According to PBEsol, orthorhombic B1 Pd2 [Pnnm, orthorhombic] has a unit cell volume of 74.44 Å³, a number of atoms in the cell of 6 and a volume per atom of 12.41 Å³. According to PBE, cubic Ba1 Ca1 Nb1 O6 Y1 [F-43m, cubic] has a volume of the conventional unit cell of 594.8 Å³ and a number of atoms in the cell of 40. At the r²SCAN level, monoclinic B3 Ho1 Li6 O9 [P2<sub>1</sub>/c, monoclinic] shows a unit-cell volume (76 atoms) of 741.8 Å³. At the r2SCAN+U level, monoclinic Lu1 O6 Sr2 W1 [C2/m, monoclinic] shows a unit cell volume (Z = 2) of 273.6 Å³ and a volume per atom of 13.68 Å³.